Computed values

brannerite-type ZnV2O6 (C2/m), Ho on Zn's site by r2SCAN with HSE06 band edges (remark: further charges may be stable) → zero-phonon line energy E_ZPL for capture of a hole by the defect with charge 0 2.82 eV, lattice relaxation energy for hole capture by the 0 charge state 0.65 eV, mean phonon energy E_ph for capture of a hole by the 0 charge state 84 meV, classical energy barrier for hole capture by multiphonon emission at charge 0 1.80 eV, vertical emission energy for radiative hole capture by the 0 state 2.17 eV, free-to-bound emission linewidth at 300 K (hole capture in charge state 0) 0.57 eV
Pb2MgSSe2 (Imm2, #44) by r2SCAN+SOC (remark: doubtful: it includes the strain energy of another functional's geometry) → ΔH_f -0.83 eV atom⁻¹